{"formula": "CrV7O12", "sg": "R3", "xc": "r2SCAN", "remark": "the magnetic order is undecided", "total spin moment per formula unit [μB]": 7.0}
{"formula": "Fe4Co3Ni", "sg": "Im-3m", "xc": "PBE", "total spin moment per formula unit [μB]": 17.07}
{"formula": "NbVO4", "sg": "Pmc21", "xc": "PBEsol+SOC", "remark": "another spin order may be lower", "total spin moment per formula unit [μB]": 2.00}
{"formula": "AgBaGdTe3", "sg": "Cmcm", "xc": "r2SCAN+rVV10", "remark": "the magnetic order is undecided", "total spin moment per formula unit [μB]": 0.00}
{"formula": "NaTcO(PO4)", "sg": "Pna2_1", "xc": "r2SCAN", "total spin moment per formula unit [μB]": 0.00}
{"formula": "La12Ni23Rh36Ga", "sg": "P-6m2", "xc": "r2SCAN", "total spin moment per formula unit [μB]": 0.00}
{"formula": "alpha-manganese monoarsenide", "sg": "P6_3/mmc", "xc": "revTPSS", "total spin moment per formula unit [μB]": 2.9}
{"formula": "Zr3Si2", "sg": "P4/mbm", "xc": "PBE", "total spin moment per formula unit [μB]": 0.00}
{"formula": "LaAuCoGe2", "sg": "I-4m2", "xc": "LDA", "total spin moment per formula unit [μB]": 1.27}
{"formula": "Cs2KAgTe", "sg": "Cmc21", "xc": "PBE", "total spin moment per formula unit [μB]": 0.00}
{"formula": "CsNaO", "sg": "Pmn2_1", "xc": "r2SCAN+rVV10", "total spin moment per formula unit [μB]": 0.00}
{"formula": "CoNi3", "sg": "P4/nmm", "xc": "PBEsol", "total spin moment per formula unit [μB]": 3.50}
{"formula": "BFN", "sg": "P4/mmm", "xc": "PBE", "remark": "not the ground state", "total spin moment per formula unit [μB]": 4.33}
{"formula": "Li2CaV2O7", "sg": "Cmcm", "xc": "PBE+U", "total spin moment per formula unit [μB]": 0.00}
{"formula": "potassium monophosphide", "sg": "P2_12_12_1", "xc": "r2SCAN+rVV10", "total spin moment per formula unit [μB]": 0.00}
{"formula": "CaAgUCl6", "sg": "P-6", "xc": "r2SCAN+rVV10", "total spin moment per formula unit [μB]": 0.00}
{"formula": "Y3Sc4Se8", "sg": "R-3m", "xc": "r2SCAN", "total spin moment per formula unit [μB]": 0.00}
{"formula": "Sr2Rh2Cu15", "sg": "R-3m", "xc": "r2SCAN", "total spin moment per formula unit [μB]": 0.00}
{"formula": "MgCdGe2As4", "sg": "I-4", "xc": "r2SCAN+rVV10", "total spin moment per formula unit [μB]": 0.00}
{"formula": "elpasolite-type Cs2AgInF6", "xc": "r2SCAN+rVV10", "total spin moment per formula unit [μB]": 0.00}
{"formula": "Ba2CoF6", "sg": "I4/mmm", "xc": "r2SCAN+U", "total spin moment per formula unit [μB]": 0.00}
{"formula": "Rb2PuO2Cl4", "sg": "C2/m", "xc": "r2SCANh", "remark": "other calculations of this phase find no net moment", "total spin moment per formula unit [μB]": 2.00}
{"formula": "GdPt2C", "sg": "P6_222", "xc": "PBE+U", "remark": "another spin order may be lower", "total spin moment per formula unit [μB]": 7.09}
{"formula": "LiAg26F27", "sg": "Fm-3m", "xc": "r2SCAN", "total spin moment per formula unit [μB]": 0.00}